DFT results

We ran r2SCAN+rVV10 on Ga2Te3 (space group Cc) (at 600 K) and found that its cubic force at classical thermal amplitudes (% of harmonic) is 26, its percentage contribution of four-phonon processes to the scattering of heat-carrying phonons is 19 and its wave-like tunneling share of κL in percent is 7.

We ran DFT-r2SCAN on SrMgSbF (space group P4/nmm, No. 129) (at 300 kelvin) and found that its cubic force at classical thermal amplitudes (% of harmonic) is 20, its percentage contribution of four-phonon processes to the scattering of heat-carrying phonons is 9 and its wave-like tunneling share of κL in percent is 4.

We ran r2SCAN+rVV10 on CrPTeS3 (space group C2/m, No. 12) (at 600 kelvin) and found that its cubic force at classical thermal amplitudes (% of harmonic) is 23, its percentage contribution of four-phonon processes to the scattering of heat-carrying phonons is 18 and its wave-like tunneling share of κL in percent is 5.

We ran DFT-r2SCAN on Ag2SiO3 (space group P212121) (at 300 K) and found that its cubic force at classical thermal amplitudes (% of harmonic) is 16, its percentage contribution of four-phonon processes to the scattering of heat-carrying phonons is 13 and its wave-like tunneling share of κL in percent is 30.

When CaMg30VO32 (space group P4/mmm, No. 123) (at 600 kelvin) is calculated with r2SCAN+U, the cubic force at classical thermal amplitudes (% of harmonic) is 17 and the percentage contribution of four-phonon processes to the scattering of heat-carrying phonons is 7.

We ran r2SCAN+U on Cu2FeAsO6 (space group P1) (at 300 K) and found that its cubic force at classical thermal amplitudes (% of harmonic) is 15, its percentage contribution of four-phonon processes to the scattering of heat-carrying phonons is 5 and its wave-like tunneling share of κL in percent is 7.

We ran r2SCAN+U on CaCrP2O7 (space group P-1, No. 2) (at 600 kelvin) and found that its cubic force at classical thermal amplitudes (% of harmonic) is 18, its percentage contribution of four-phonon processes to the scattering of heat-carrying phonons is 22 and its wave-like tunneling share of κL in percent is 34.

We ran r2SCAN+U on Ba2YFeO6 (space group Fm-3m, No. 225) (at 600 kelvin) and found that its cubic force at classical thermal amplitudes (% of harmonic) is 22, its percentage contribution of four-phonon processes to the scattering of heat-carrying phonons is 16 and its wave-like tunneling share of κL in percent is 11.

We ran DFT-r2SCAN on Mg4NF5 (space group C2/m, No. 12) (at 300 kelvin) and found that its cubic force at classical thermal amplitudes (% of harmonic) is 16, its percentage contribution of four-phonon processes to the scattering of heat-carrying phonons is 23 and its wave-like tunneling share of κL in percent is 24.

We ran DFT-r2SCAN on YHSe (space group P-6m2, No. 187) (at 300 kelvin) and found that its cubic force at classical thermal amplitudes (% of harmonic) is 14, its percentage contribution of four-phonon processes to the scattering of heat-carrying phonons is 12 and its wave-like tunneling share of κL in percent is 0.00.

We ran DFT-r2SCAN on TiMnCoGe (space group F-43m, No. 216) (at 300 kelvin) and found that its cubic force at classical thermal amplitudes (% of harmonic) is 10, its percentage contribution of four-phonon processes to the scattering of heat-carrying phonons is 10 and its wave-like tunneling share of κL in percent is 0.00.

When Ba5PtSe4 (space group I4/mmm, No. 139) (at 600 kelvin) is calculated with r2SCAN+rVV10, the cubic force at classical thermal amplitudes (% of harmonic) is 28, the percentage contribution of four-phonon processes to the scattering of heat-carrying phonons is 24 and the wave-like tunneling share of κL in percent is 9.

When Fr2TcCl6 (space group Fm-3m, No. 225) (at 300 kelvin) is calculated with r2SCAN+rVV10, the cubic force at classical thermal amplitudes (% of harmonic) is 22, the percentage contribution of four-phonon processes to the scattering of heat-carrying phonons is 19 and the wave-like tunneling share of κL in percent is 7.

When Fe2TeO6 (space group P42/mnm) (at 300 K) is calculated with r2SCAN+U, the cubic force at classical thermal amplitudes (% of harmonic) is 13, the percentage contribution of four-phonon processes to the scattering of heat-carrying phonons is 3 and the wave-like tunneling share of κL in percent is 2.

When Cs2CaEuBi2 (space group P-4m2, No. 115) (at 300 kelvin) is calculated with r2SCAN+rVV10, the cubic force at classical thermal amplitudes (% of harmonic) is 22, the percentage contribution of four-phonon processes to the scattering of heat-carrying phonons is 15 and the wave-like tunneling share of κL in percent is 3.

We ran DFT-r2SCAN on CuV3O8 (space group P-1, No. 2) (at 600 kelvin) and found that its cubic force at classical thermal amplitudes (% of harmonic) is 22, its percentage contribution of four-phonon processes to the scattering of heat-carrying phonons is 13 and its wave-like tunneling share of κL in percent is 19.

When CsFe2S3 (space group Cmcm, No. 63) (at 300 kelvin) is calculated with r2SCAN+rVV10, the cubic force at classical thermal amplitudes (% of harmonic) is 20, the percentage contribution of four-phonon processes to the scattering of heat-carrying phonons is 12 and the wave-like tunneling share of κL in percent is 4.

When Ba3CaFe2O9 (space group P63/mmc, No. 194) (at 600 kelvin) is calculated with r2SCAN+U, the cubic force at classical thermal amplitudes (% of harmonic) is 22, the percentage contribution of four-phonon processes to the scattering of heat-carrying phonons is 16 and the wave-like tunneling share of κL in percent is 30.

When BaAu2SiSe4 (space group I222) (at 300 K) is calculated with r2SCAN+rVV10, the cubic force at classical thermal amplitudes (% of harmonic) is 21, the percentage contribution of four-phonon processes to the scattering of heat-carrying phonons is 13 and the wave-like tunneling share of κL in percent is 7.

We ran DFT-r2SCAN on Mg3V2O8 (space group Cmce, No. 64) (at 600 kelvin) and found that its cubic force at classical thermal amplitudes (% of harmonic) is 21, its percentage contribution of four-phonon processes to the scattering of heat-carrying phonons is 7 and its wave-like tunneling share of κL in percent is 18.

We ran r2SCAN+U on tetragonal spinel Mn2TiO4 (at 600 kelvin) and found that its cubic force at classical thermal amplitudes (% of harmonic) is 24, its percentage contribution of four-phonon processes to the scattering of heat-carrying phonons is 11 and its wave-like tunneling share of κL in percent is 25.

We ran r2SCAN+U on alpha-CaCr2O4 (at 600 kelvin) and found that its cubic force at classical thermal amplitudes (% of harmonic) is 20, its percentage contribution of four-phonon processes to the scattering of heat-carrying phonons is 8 and its wave-like tunneling share of κL in percent is 7.

We ran r2SCAN+U on MnGaNbO6 (space group P42nm) (at 600 K) and found that its cubic force at classical thermal amplitudes (% of harmonic) is 19, its percentage contribution of four-phonon processes to the scattering of heat-carrying phonons is 11 and its wave-like tunneling share of κL in percent is 22.

When MgInAlS4 (space group I-4) (at 600 K) is calculated with DFT-r2SCAN, the cubic force at classical thermal amplitudes (% of harmonic) is 27, the percentage contribution of four-phonon processes to the scattering of heat-carrying phonons is 16 and the wave-like tunneling share of κL in percent is 4.